SrSmAlO4 (Cmcm) by r2SCAN meta-GGA → unit-cell volume (28 atoms) 339.9 Å³, volume per atom 12.14 Å³
SnGeSi10 (Cm) by DFT (PBE) → cell volume (24 atoms) 521.9 Å³
Cd6SSe5 (R3) by DFT (PBEsol) → unit cell volume (hexagonal axes, 36 atoms) 990.8 Å³, volume per atom 27.52 Å³
Sr2RuAgZn6 (C2/m) by HSE06 hybrid DFT → unit cell volume (Z = 2) 456.9 Å³
ordered HgIn0.5Al0.5I2 (P1) by HSE06 hybrid DFT → unit cell volume (8 atoms) 354.0 Å³
YNi2 (Fd-3m) by DFT (PBEsol) → volume of the conventional unit cell 352.8 Å³, number of atoms in the cell 24
GeC3O8 (C2) by MACE-MPA-0 (machine-learned potential) → cell volume V 226.0 Å³, number of atoms in the cell 24
MgAl2S2Se2 (R-3m) by PBE+D3(BJ) → unit cell volume (hexagonal axes, 21 atoms) 463.6 Å³
V2MoAl (P42/mmc) by HSE06 hybrid DFT → volume of the conventional unit cell (8 atoms) 112.2 Å³
CaP2 (P21/m) by optB88-vdW → unit-cell volume 123.6 Å³, number of formula units Z 2
CuFeSe4 (P21/c) by r2SCAN meta-GGA → cell volume V 230.9 Å³, number of atoms in the cell 12
Se (C2) by PET-OMAD-S+D3(BJ) (machine-learned potential) → unit-cell volume 134.3 Å³, number of atoms in the cell 6